Simulation summary

* CsTiGeI6 [C2]: r²SCAN+U+rVV10 local magnetic moment on Ti 0.96 μ_B
* YMg8Cu4 [I4/mmm]: DFT-r2SCAN volume-normalised absorption cross-section of a small spherical particle in water over 400–700 nm 19 μm²/μm³, volume-normalised absorption cross-section of a small spherical particle in water over 700–1350 nm 3.5 μm²/μm³